Computed values

Ga4InPSb4 (space group R3m, no. 160); PBEsol; frequency of the lowest Γ-point optical mode (negative values denote imaginary frequencies): 29.29 cm^-1
As3IrO9 (space group P-1, no. 2); r2SCAN shifted to the HSE06 gap; index of refraction at 589 nm along a principal axis tilted 6° from b: 1.81; refractive index at 589 nm at 20° to the c axis: 1.91; RI at 589 nm (vibration direction 15° from a): 1.96
AsCsO4Pb (space group P21/m, no. 11); r2SCAN; electron DOS effective mass: 1.6 m₀; conduction band effective density of states Nc at 300 K: 5.2e+19 cm⁻³; energy of the next conduction band above the lowest one: 0.00 eV; hole effective mass mp*: 3.5 m₀; m*_DOS,h: 5.6 m₀; effective density of states at the valence band edge at 300 K: 3.3e+20 cm⁻³
Ta2Se (space group P4/nmm); r2SCAN+rVV10; E_exf: 34.3 meV/Å²; non-dispersion part of the exfoliation energy: 8.36 meV/Å²